crystal, symmetry, theory, "superconducting critical temperature Tc (isotropic Migdal–Eliashberg, r2SCAN) [K]"
CoBe8Ga, R-3m, isotropic Eliashberg theory in r2SCAN, 1.2